Calculations on A-site-ordered perovskite Fe4Cu3DyO12 with r²SCAN+U yield a vib. free energy (50 K) of 67 meV per atom, a vib. free energy (100 K) of 66 meV per atom, a vib. free energy (200 K) of 58 meV per atom, a vib. free energy (298 K) of 43 meV per atom, a vib. free energy (600 K) of -40 meV per atom and a vib. free energy (1000 K) of -204 meV per atom.